## GaRh4Sr2Sb3 (101) surface in #115, top layer 2 Sr, then RhSb
r2SCAN results
work function: 2.16 eV

## TiCu3Ba4O9 in #223
r²SCAN+U results
mean Bader charge (Ba): 1.53 e
mean Bader charge (Cu): 1.01 e
mean Bader charge (Ti): 2.33 e
mean Bader charge (O): -1.28 e

## ZrSe2Cl2 in #2
PET-OMAD-S+D3(BJ) (machine-learned potential) results
lowest optical phonon at the zone centre (negative if imaginary): 69.79 cm⁻¹

## KCdUTe3 in P21/m
r²SCAN+rVV10 results
calculated least direct gap: 0.36 eV

## Ti3Fe5 in P4/mmm
r2SCAN results
states at the Fermi level per eV per atom of its element (Ti 3d): 0.59
states at the Fermi level per eV per atom of its element (Fe 3d): 0.62

## AuCa in #63
r2SCAN results
density: 7.83 g/cm³
energy above competing phases: -43 meV/atom
cohesive energy: 3.60 eV/atom
states at Fermi level: 0.64 per eV per atom

## (NH4)2Cu2P6O18·8H2O in #2
HSE06 results
calculated least direct gap: 4.53 eV

## BaGaBO3F2 in #176
HSE06 results
calculated band gap: 7.22 eV